When Ba2TaN3 [C2/c] (at 600 K) is calculated with r2SCAN meta-GGA, the cubic forces at classical thermal displacements percent of harmonic is 21, the four phonon percent of heat carrying phonons scattering is 19 and the tunnelling percent of conductivity is 36.

We ran r2SCAN meta-GGA on the Rh–Sc exchange defect in RhSc2B6 [Pbam] (charge: 0) and found that its energy to exchange two nearby atoms is 3.42 eV.

We ran r2SCAN meta-GGA on Zn2NiMn [I4/mmm] and found that its reflectance (450 nm) is 52 %, its reflectance (550 nm) is 53 %, its reflectance (633 nm) is 51 % and its reflectance (650 nm) is 52 %.

When holes in AgZnPS4 [Pna21] is calculated with r2SCAN + SOC, the highest power factor over relaxation time (300 K) is 9.5 ×10¹⁰ W/(m K² s), the highest power factor over relaxation time (600 K) is 16 ×10¹⁰ W/(m K² s) and the highest power factor over relaxation time (900 K) is 20 ×10¹⁰ W/(m K² s).

We ran r2SCAN meta-GGA on AlAuPd4 [C2/m] and found that its unscreened plasma energy of free electrons is 5.27 eV, its least unscreened plasma energy over polarisations is 4.86 eV, its plasmonic quality −ε1/ε2 at 633 nm is 0.52, its sunlight absorbed by an opaque piece is 34 %, its daylight through a 10 nm film is 29 % and its width of hyperbolic range is 0.00 eV.

When Cd(0001) on SrHfO3(001) is calculated with r2SCAN+rVV10 with HSE06 band edges, the electron barrier is 2.03 eV.

We ran r2SCAN-L on a neutral P-on-Pd antisite (10-fold site) in Y2Pd6P3 [P31m] (33-atom cell, from the pure elements) (remark: doubtful: it includes the strain energy of another functional's geometry) and found that its formation energy is 0.63 eV.

We ran r2SCAN+U on VTaGaO6 [P42nm] and found that its sizes of spin moments (with spin-orbit coupling, V) is 0.82 μB.

We ran r2SCAN meta-GGA on Hf2PtGa2 [P4/mbm] and found that its absorption of a small sphere in water (400 to 700 nm) is 11 μm²/μm³ and its absorption of a small sphere in water (700 to 1350 nm) is 4.3 μm²/μm³.

When conduction electrons in HgAg2GeSeS3 [Cm] is calculated with r2SCAN + SOC (remark: The undoped crystal's own electrons and holes change the coefficient by 10 μV/K or more up to 10¹⁸ per cm³ at 600 K and up to 10¹⁹ at 900 K, and the second set's often at heavier doping and lower temperature too. Those values hang on the gap, and on giving electrons and holes the same relaxation time. r2SCAN usually makes a gap too narrow. HSE06 gives these bands a gap of 1.04 eV), the highest power factor over relaxation time (300 K) is 1.2 ×10¹⁰ W/(m K² s), the highest power factor over relaxation time (600 K) is 3.4 ×10¹⁰ W/(m K² s) and the highest power factor over relaxation time (900 K) is 7.5 ×10¹⁰ W/(m K² s).

When Al8Fe7 [C2221] is calculated with DFT (PBEsol), the bulk modulus is 133 GPa.

We ran r2SCAN meta-GGA on ordered PdIn0.25Al0.75 [R-3m] and found that its reflectance (450 nm) is 34 %, its reflectance (550 nm) is 29 %, its reflectance (633 nm) is 84 % and its reflectance (650 nm) is 87 %.